{"formula": "HgCu2SiTe3S", "sg": "Cm, No. 8", "case": "phosphorus incorporated on the silicon sublattice, Δμ at the growth limit of lowest defect ΔH_f", "xc": "r2SCAN+rVV10 with HSE06 band edges", "defect formation energy at the valence band maximum (q = +1) [eV]": 1.02, "defect formation energy at the valence band maximum (q = 0) [eV]": 1.72, "defect formation energy at the valence band maximum (q = -1) [eV]": 2.53, "defect formation energy at the valence band maximum (q = -2) [eV]": 4.03}
{"formula": "2H-AgCoO2", "sg": "P63/mmc", "case": "N on O's site, in the growth that favours it most", "xc": "r2SCAN with HSE06 band edges", "defect formation energy at the valence band maximum (q = -1) [eV]": 4.65}
{"formula": "Ba2CaF6", "sg": "Immm", "case": "O on F's site, site 8l at 0 0.23 0.15, in the growth that favours it most", "xc": "r2SCAN with HSE06 band edges", "defect formation energy at the valence band maximum (q = +3) [eV]": -1.60, "defect formation energy at the valence band maximum (q = +2) [eV]": -1.52, "defect formation energy at the valence band maximum (q = +1) [eV]": -0.65, "defect formation energy at the valence band maximum (q = 0) [eV]": 1.57, "defect formation energy at the valence band maximum (q = -1) [eV]": 5.64}
{"formula": "BaSiO3", "sg": "P212121", "case": "P on Si's site, in the growth that favours it most", "xc": "r2SCAN with HSE06 band edges", "defect formation energy at the valence band maximum (q = +1) [eV]": -2.90, "defect formation energy at the valence band maximum (q = -1) [eV]": 6.99}